Calculated properties

Calculations on Nb (space group Im-3m) (at 2 GPa) with PBEsol yield a bulk modulus B0 of 189 GPa. Experiment gives Nb (Im-3m) a bulk modulus of 171 GPa (isothermal, K' fixed at ultrasonic value, high-pressure X-ray diffraction).

Calculations on HfTi2N3 (space group I4/mmm) with PBE yield a N(E) within ~0.2 eV of EF of 0.355 states/eV per atom.

With r2SCAN, we obtain for fluorite-type CuAl2 a computed electronic band gap of 0.0 eV. Experimentally, CuAl2 (CuAl2 type, I4/mcm) has a band gap of 0 eV (a metal, no gap).

Calculations on ordered Mg0.5Zn0.5O (space group P-4m2) (+2% isotropic strain within the (100) plane) with PBE+rVV10L yield an average electron effective mass of 0.25 mₑ.

Calculations on LiZnF3 (space group Cmcm) with PBEsol+D3(BJ) yield a cell volume per atom of 10 A^3/atom.

With r2SCAN, we obtain for Co2PdPt2 (space group P41212) a theoretical density of 14.92 g/cm^3, an energy relative to the most stable decomposition products of 58 meV/atom, a cohesive energy Ec of 5.05 eV atom⁻¹ and a density of states at the Fermi level of 0.94 per eV per atom.

Calculations on ordered Hf0.75Zr0.25O2 (space group Amm2) (+1.6% isotropic strain within the (100) plane) with LDA yield a computed smallest direct gap of 4.306 eV.

With r2SCAN, we obtain for Ba2TiSnO6 (space group Fm-3m) an average electron effective mass of 3.56 mₑ.